Simulation summary

r2SCAN gives Ba2SnTaO6 [I4/m] a R(450 nm) of 13 %, a R(550 nm) of 9 %, a R(633 nm) of 6 % and a R(650 nm) of 6 %.
r2SCAN gives AuSn2 [R-3m, no. 166] a stiffness matrix element C11 of 92.7 GPa, a stiffness matrix element C12 of 74.0 GPa, a stiffness matrix element C13 of 61.0 GPa, a stiffness matrix element C33 of 77.2 GPa, a stiffness matrix element C44 of 20.7 GPa and a stiffness matrix element C14 of -3.8 GPa.
r2SCAN gives Sr2PtAuP2 [P-6m2, no. 187] an average interband ε₂ between 800 and 2500 nm of 12.
r2SCAN+rVV10 and r2SCAN gives C10H6CaN4O4 [I41/amd] a frequency of the strongest IR mode of 1644 1/cm, a highest infrared intensity among the vibrational modes of 1898 km/mol, a combined IR intensity of all vibrational modes of 5835 km/mol and a highest polar LO phonon frequency of 3193 1/cm.